DFT results

- rhombohedral GeP (space group R3m), isolated sheet, 2L: r2SCAN (remark: doubtful) surface electron affinity 4.48 eV
- orthorhombic Li4PbO4 (112) surface (space group Cmcm), outermost layer Li, subsurface 2 O, from the bulk band edges: r2SCAN surface electron affinity 4.23 eV
- monoclinic Bi3AsSe3 (001) surface (space group P2_1/m), outermost layer BiSe, subsurface Se, from the bulk band edges: HSE06 surface electron affinity 4.40 eV
- SrCaSe2 (space group R-3m), (10-14) surface, ending in SrCaSe2 over SrCaSe2, from the bulk band edges: HSE06 surface electron affinity 2.11 eV
- Ba2YCu5S6 (space group C2/m), (010) surface, ending in Ba2YCu5S6 over Ba2YCu5S6, from the bulk band edges: HSE06 surface electron affinity 2.73 eV
- monoclinic ZnGeN2 (100) surface (space group P2_1/c), outermost layer Zn, subsurface N, from the bulk band edges: r2SCAN surface electron affinity 3.51 eV
- triclinic KLi3GeO4 (111) surface (space group P-1), outermost layer 2 Li, subsurface Li, from the bulk band edges: HSE06 surface electron affinity -0.40 eV
- rock-salt BaO (110) surface (space group Fm-3m), outermost layer BaO, subsurface BaO, from the bulk band edges: HSE06 surface electron affinity 0.48 eV; vs experiment: BaO (Fm-3m): surface electron affinity = 0.6 eV (approximate, oxide cathode, photoemission and absorption thresholds)
- orthorhombic Ru2Ge3 (100) surface, outermost layer a half-occupied layer of Ge, subsurface Ge and 2 Ru, from the bulk band edges: r2SCAN surface electron affinity 4.08 eV
- tetragonal Bi2Cu2O2TeS (101) surface (space group P4mm), outermost layer S, subsurface Cu, from the bulk band edges: r2SCAN surface electron affinity 4.57 eV
- La2Zn2SbAsO2 (space group P4mm), (001) surface, ending in half a plane of Sb over La, from the bulk band edges: r2SCAN surface electron affinity 4.77 eV
- ZrS2 (space group Fd-3m), (001) surface, 12.9 Å film: PBEsol surface electron affinity 5.42 eV
- tetragonal Cd4BeTe5 (210) surface (space group I-4), outermost layer Te, subsurface Cd4BeTe3, from the bulk band edges: r²SCAN+rVV10 surface electron affinity 3.93 eV
- cubic Ti6Ga2O (111) surface (space group Fm-3m), outermost layer Ti3Ga, subsurface Ti3Ga, from the bulk band edges: HSE06 surface electron affinity 4.36 eV
- chalcopyrite-ordered InGaAs2 (110) surface, 12.5 Å slab: HSE06 surface electron affinity 3.89 eV
- monoclinic BaMnAs2O8 (100) surface (space group C2/m), 8.1 Å slab: HISS (remark: not the ground state) surface electron affinity 5.34 eV
- rock-salt GeTe (111) surface, outermost layer a half-occupied layer of Ge, subsurface Te, from the bulk band edges: r²SCAN+rVV10 surface electron affinity 4.28 eV; vs experiment: GeTe (R3m): surface electron affinity = 4.2 eV (2e+20 carriers per cm³, from Al-Al2O3-GeTe junction, tunnelling)
- triclinic CuSnF6 (032) surface (space group P-1), outermost layer 3 F, subsurface CuSn, from the bulk band edges: r2SCAN surface electron affinity 7.18 eV
- orthorhombic Gd3NbO7 (001) surface (space group Cmcm), outermost layer Gd2O3, subsurface 2 O, from the bulk band edges: HSE06 surface electron affinity 0.84 eV
- monoclinic Mg2NiO3 (10-1) surface (space group C2/m), outermost layer Mg2NiO3, subsurface Mg2NiO3, from the bulk band edges: HSE06 surface electron affinity 0.38 eV
- tetragonal Ca3SnS4 (110) surface (space group P4/mmm), outermost layer Ca3SnS4, subsurface Ca3SnS4, from the bulk band edges: HSE06 surface electron affinity 2.60 eV
- tetragonal Sr5Co2N4 (100) surface (space group P4/ncc), outermost layer a half-occupied layer of Sr, subsurface SrN, from the bulk band edges: r2SCAN surface electron affinity 2.25 eV
- hexagonal ZnS (11-20) surface, outermost layer ZnS, subsurface ZnS, from the bulk band edges: r2SCAN surface electron affinity 3.52 eV; vs experiment: ZnS (cubic, F-43m): surface electron affinity = 3.9 eV (298 K)
- monoclinic Bi3AuO6 (110) surface (space group P2/m), outermost layer O, subsurface O and O, from the bulk band edges: HSE06 surface electron affinity 3.74 eV
- tetragonal Ba2CuWO6 (112) surface (space group I4/mmm), outermost layer a half-occupied layer of O, subsurface O and Ba2CuWO2, from the bulk band edges: r2SCAN surface electron affinity 4.57 eV
- triclinic FeVO4·H2O (1-10) surface (space group P-1), outermost layer H (out of H2O), subsurface OH (out of H2O) and O, from the bulk band edges: r²SCAN+U surface electron affinity 4.84 eV
- orthorhombic PdF4 (010) surface (space group Fdd2), outermost layer a half-occupied layer of F, subsurface a half-occupied layer of F and Pd, from the bulk band edges: HSE06 (remark: The electron affinity lies outside the usual range, so it may be wrong) surface electron affinity 9.80 eV
- SrMo3O6(PO4)2 (space group P21/m), (001) surface, ending in O over O and O, from the bulk band edges: r²SCAN+U surface electron affinity 4.97 eV
- cubic Ga7AlSb8 (110) surface (space group F-43m), outermost layer Ga3AlSb4, subsurface Ga4Sb4, from the bulk band edges: r²SCAN+rVV10 surface electron affinity 4.13 eV
- calcite-type ScBO3 (01-12) surface (space group R-3c), outermost layer a half-occupied layer of BO, subsurface O, from the bulk band edges: r2SCAN surface electron affinity 3.54 eV
- cubic Mg6Si2N (111) surface (space group Fm-3m), 9.8 Å slab: r²SCAN+rVV10 surface electron affinity 3.69 eV
- PuBr3-type DyCl3 (021) surface, outermost layer Cl, subsurface Dy, from the bulk band edges: r²SCAN+rVV10 (remark: 4f levels left out) surface electron affinity 4.07 eV